Computed values

Q: What does HSE06 give for monoclinic LiAg2NbSe3S in Cm, monoclinic?
A: The E_f is -0.78 eV/atom.

Q: What does r²SCAN give for orthorhombic Y3Ni2 in Cmmm, orthorhombic?
A: The E_f is -0.28 eV/atom.

Q: What does PBEsol give for monoclinic Sc5GeTe5 in C2/m, monoclinic?
A: The E_f is -1.19 eV/atom.

Task: estimate the LDA result for cubic Nb6NiGa in Pm-3, cubic (remark: doubtful: it includes the strain energy of another functional's geometry).
Answer: E_f -0.11 eV/atom

Task: estimate the r²SCAN result for trigonal SrCaMg2In2 in P-3m1, trigonal.
Answer: E_f -0.41 eV/atom

Q: What does r²SCAN give for cubic Hf3Zn3N in Fd-3m, cubic?
A: The E_f is -0.79 eV/atom.

Q: What does PBEsol+D3(BJ) give for monoclinic Mg2Sn2PAs3 in Cc, monoclinic (remark: doubtful: it includes the strain energy of another functional's geometry)?
A: The E_f is -0.18 eV/atom.

When LaN (Fm-3m) is measured, the formation enthalpy is -71 kcal/mol (298 K).
Q: What does PBE give for rock-salt LaN in Fm-3m?
A: The E_f is -1.28 eV/atom.

Q: What does r2SCAN+rVV10 give for monoclinic Cs2NaZrI6 in C2/m, monoclinic?
A: The E_f is -1.43 eV/atom.

Q: What does MS-B86bl give for tetragonal SrPdAgAs2 in P4/nmm, tetragonal (remark: doubtful: it includes the strain energy of another functional's geometry)?
A: The E_f is -0.70 eV/atom.

Task: estimate the r2SCAN+rVV10 result for monoclinic Ba2SiPo2S2 in P2_1/m, monoclinic.
Answer: E_f -1.50 eV/atom

Task: estimate the PBEsol result for RaBe2AsP in Cmcm.
Answer: E_f -0.64 eV/atom